Computed values

At the DFT-r2SCAN level, CdSiO3 in No. 14 shows an average Bader charge of Cd of 1.40 e, an average Bader charge of Si of 3.32 e and an average Bader charge of O of -1.57 e.

According to DFT-r2SCAN, SrLaPt2Ga2 in No. 164 has an average Bader charge of Sr of 1.41 e, an average Bader charge of La of 1.61 e, an average Bader charge of Pt of -1.56 e and an average Bader charge of Ga of 0.06 e.